Computed values

formula & space group & theory & result \\
\hline
Ca$_2$O$_3$Zn & P$\bar{6}$m2 & optB86b-vdW & conventional cell volume (Z = 2) 178.5 Å³ \\
SrNiF6 & R-3m & r2SCAN+U & conventional cell volume (hexagonal axes) 289.7 Å³; number of atoms in the cell 24; volume per atom 12.07 Å³ \\